r2SCAN gives LiSc3S4 [Cmmm, orthorhombic] a 300 K resistivity of 8-nm-wide square nanowires from r2SCAN, corrected for spin-orbit interaction where applicable of 41.1 μΩ cm, an electron Drude lifetime τ_D at room temperature from r2SCAN, with spin–orbit correction if any of 8.4 fs, a r2SCAN Ziman electron-phonon resistivity at 77 K, SOC-corrected where applicable of 3.83 μΩ cm, a plasma frequency (r2SCAN, with any SOC correction) of 4.36 eV, a d ln ρ_e-ph/dT at room temperature (r2SCAN, SOC-corrected where applicable) of 0.377 % per K and a maximum-to-minimum directional resistivity ratio of 1.25.